First-principles data

high-pressure delta-vanadium pentoxide
functional: PET-OMat-S (machine-learned potential)
unit cell volume: 298.4 Å³
number of atoms in the cell: 28

CaMnO3 (Pnma)
functional: r2SCAN+U
unit cell volume: 206.0 Å³
number of formula units Z: 4

WSeTe (R3m)
functional: rev-vdW-DF2
unit cell volume (hexagonal axes): 212.2 Å³
number of atoms in the cell: 9

calcite-type iron borate
functional: CHGNet 0.3.0 (machine-learned potential)
remark: not the ground state
unit cell volume (hexagonal axes, Z = 6): 279.1 Å³
volume per atom: 9.303 Å³

Cs2LiAlF6 (R-3m)
functional: r²SCAN
unit cell volume (hexagonal axes, Z = 6): 924.0 Å³

PtCdSeTe (P4/mmm)
functional: r²SCAN
unit cell volume: 88.99 Å³
number of formula units Z: 1

Cu2InAlS4 (I-42m)
functional: HSE12s
unit cell volume (16 atoms): 320.1 Å³

Ag₂MgCl₂Br₂ (Cmmm)
functional: SevenNet-0+D3(BJ) (machine-learned potential)
unit cell volume: 343.3 Å³
number of atoms in the cell: 14

Ga₂PAs (P3m1)
functional: PBEsol
unit cell volume: 85.30 Å³
number of formula units Z: 1
volume per atom: 21.32 Å³

Ni₂GeSi (Pmc2₁)
functional: LDA
unit cell volume: 97.19 Å³
number of formula units Z: 2

orthorhombic La₂CoO₄
functional: PBEsol
remark: doubtful
unit cell volume (28 atoms): 362.0 Å³

Y₃PbB (Pm3̄m)
functional: r²SCAN
unit cell volume: 128.2 Å³
number of formula units Z: 1

GeS2 (P41212)
functional: SevenNet-0 (machine-learned potential)
unit cell volume (12 atoms): 300.4 Å³

VSnO₄ (Cmmm)
functional: PET-OMat-S (machine-learned potential)
unit cell volume: 137.4 Å³
number of formula units Z: 2
volume per atom: 11.45 Å³

ZrS2O6 (P-3m1)
functional: r2SCAN+D3(BJ)
unit cell volume (Z = 1): 131.0 Å³
volume per atom: 14.55 Å³

Cu₄PbSiS₄Se₂ (Cm)
functional: r²SCAN
unit cell volume (Z = 2): 487.7 Å³

NaBaCeSbO₆ (F4̄3m)
functional: SevenNet-l3i5+D3(BJ) (machine-learned potential)
unit cell volume (40 atoms): 600.3 Å³

Ta₂Li (P2₁/m)
functional: r²SCAN
unit cell volume: 107.7 Å³
number of formula units Z: 2
volume per atom: 17.95 Å³

YAg (Cmcm)
functional: PBEsol
unit cell volume (Z = 4): 189.7 Å³

CsScCl2F2 (P4/mmm)
functional: r2SCAN+rVV10
unit cell volume: 144.5 Å³
number of atoms in the cell: 6

CdPb₃ (Pm3̄m)
functional: PBEsol
unit cell volume (Z = 1): 112.7 Å³
volume per atom: 28.18 Å³

Na2TaNbO6 (R-3)
functional: PBE
unit cell volume (hexagonal axes): 363.8 Å³
number of formula units Z: 3

AlTaO4 (P-4m2)
functional: MACE-MPA-0 (machine-learned potential)
unit cell volume: 61.09 Å³
number of formula units Z: 1

Fe2W2O9 (R-3c)
functional: r2SCAN+U
unit cell volume (hexagonal axes, Z = 6): 850.2 Å³

Mg₂Zn₃O₅ (Cm)
functional: PBEsol
unit cell volume: 237.0 Å³
number of formula units Z: 2
volume per atom: 11.85 Å³

TlAcUO6 (P-31c)
functional: r²SCAN
unit cell volume (18 atoms): 302.8 Å³

Li₂Sn (Fm3̄m)
functional: PET-OMat-S (machine-learned potential)
unit cell volume: 280.6 Å³
number of formula units Z: 4
volume per atom: 23.38 Å³

SnMoSe₄ (P6̄m2)
functional: PBE+D3(BJ)
unit cell volume (6 atoms): 133.0 Å³
volume per atom: 22.17 Å³

Ta₇NbAu₄ (I4mm)
functional: HSE06
unit cell volume (24 atoms): 424.2 Å³

Sr3PbF8 (Cmmm)
functional: PBE
unit cell volume: 408.9 Å³
number of formula units Z: 2
volume per atom: 17.04 Å³

HfZr4In (Cmmm)
functional: HSE06
unit cell volume: 271.8 Å³
number of atoms in the cell: 12

Ba₂Mg(BO₃)₂ (R3̄m)
functional: HSE06
unit cell volume (hexagonal axes): 412.2 Å³
number of formula units Z: 3